Simulation summary

Within an optimally tuned hybrid (PBE-based), Mg2CaAs2 (P-3m1, trigonal) is found to have an optimally tuned short-range exact-exchange fraction of 31.1 % and a spread of the Wannier function used for tuning of 3.23 Å².
Within an optimally tuned hybrid (PBE-based), wurtzite-derived Mg2SbN3 (Cmc21) is found to have an optimally tuned short-range exact-exchange fraction of 23.2 % and a spread of the Wannier function used for tuning of 1.56 Å².
Within an optimally tuned hybrid (PBE-based), Mg3WN4 (Pmn21) is found to have an optimally tuned short-range exact-exchange fraction of 20.5 % and a spread of the Wannier function used for tuning of 1.64 Å².